DFT results

| formula | symmetry | method | result |
|---|---|---|---|
| CdCr2SeS3 | Imm2 | r²SCAN | cell volume V (28 atoms) 564.8 Å³; volume per atom 20.17 Å³ |
| Br4 K1 Li3 | Pmn2₁, #31 | r2SCAN+rVV10 | cell volume V 447.7 Å³; number of formula units Z 2 |
| Pb5 Se2 Te3 | C2/m, #12 | MACE-MPA-0 (machine-learned potential) | cell volume V 667.9 Å³; number of formula units Z 2 |
| B2 Nb4 Sn1 Te1 | P-6m2, #187 | LDA | cell volume V 127.6 Å³; number of formula units Z 1 |